Task: estimate the r2SCAN result for trigonal AgAu6Ba2 (P31m).
Answer: total magnetic moment per atom 0.00 μ_B/atom

Task: estimate the r2SCAN result for trigonal As2CaNi2Sr (P-3m1).
Answer: total magnetic moment per atom 0.07 μ_B/atom

Task: estimate the r2SCAN+rVV10 result for TiSi2N4 (P-3m1).
Answer: total magnetic moment per atom 0.00 μ_B/atom

Task: estimate the r2SCAN result for tetragonal Ga3Ni12Sn (P4/mmm).
Answer: total magnetic moment per atom 0.20 μ_B/atom

Task: estimate the r2SCAN result for tetragonal ScSiV (P4/nmm).
Answer: total magnetic moment per atom 0.20 μ_B/atom

Q: What does r2SCAN give for La2Al4O9 (Pbam)?
A: The total magnetic moment per atom is 0.00 μ_B/atom.

Task: estimate the PBEsol result for tetragonal La6MnN2Zn (I4/mmm) (-1.2% equibiaxial strain in (110)).
Answer: total magnetic moment per atom 0.34 μ_B/atom

Task: estimate the r2SCAN result for trigonal HgIr5Pb2Sn4 (P-3m1).
Answer: total magnetic moment per atom 0.00 μ_B/atom

Task: estimate the HSE12 result for the (10-10) hexagonal Cu4InMn surface (P63mc) (8.4-Å-thick slab).
Answer: total magnetic moment per atom 0.73 μ_B/atom

Q: What does r2SCAN give for tetragonal B4CeRh4 (P42/nmc)?
A: The total magnetic moment per atom is 0.00 μ_B/atom.

Q: What does r2SCAN+rVV10 give for CuInSiS4 (I-4)?
A: The total magnetic moment per atom is 0.00 μ_B/atom.

Q: What does r2SCAN+rVV10 give for orthorhombic AuInMoS4 (Pca21)?
A: The total magnetic moment per atom is 0.00 μ_B/atom.

Q: What does r2SCAN give for tetragonal Au7Cu4Ge (P4/mmm)?
A: The total magnetic moment per atom is 0.00 μ_B/atom.

Q: What does r2SCAN+rVV10 give for triclinic Al3LaTe6 (P-1)?
A: The total magnetic moment per atom is 0.00 μ_B/atom.

Task: estimate the r2SCAN+rVV10 result for K2MnSb2Se6 (C2/m).
Answer: total magnetic moment per atom 0.31 μ_B/atom

Q: What does r2SCAN give for the (11-20) trigonal BaO6RuV surface (P312) (7.7-Å-thick slab) (remark: not the ground state)?
A: The total magnetic moment per atom is 0.11 μ_B/atom.

Q: What does r2SCAN+SOC give for Mn2Pd3Ge (P-3m1) (at 6 GPa)?
A: The total magnetic moment per atom is 1.48 μ_B/atom.

Task: estimate the r2SCAN result for Mg2Ga2O5 (P2/m).
Answer: total magnetic moment per atom 0.00 μ_B/atom

Q: What does PBEsol+SOC give for Ca2CrO3Br (P4/nmm) (remark: not the ground state)?
A: The total magnetic moment per atom is 0.43 μ_B/atom.

Q: What does LDA+U give for tetragonal Co2DyTi2 (I4/mmm)?
A: The total magnetic moment per atom is 1.04 μ_B/atom.

Q: What does r2SCAN+rVV10 give for cubic Hg3MnTe4 (P-43m)?
A: The total magnetic moment per atom is 0.00 μ_B/atom.

Q: What does PBEsol give for tetragonal Fe2RhV (I4/mmm) (remark: doubtful)?
A: The total magnetic moment per atom is 0.48 μ_B/atom.

Task: estimate the PBEsol result for cubic BiCoTi (F-43m) (lattice parameters set to TiCoSb values).
Answer: total magnetic moment per atom 0.00 μ_B/atom

Task: estimate the r2SCAN result for Cu6GaO8Cl (Fm-3m).
Answer: total magnetic moment per atom 0.00 μ_B/atom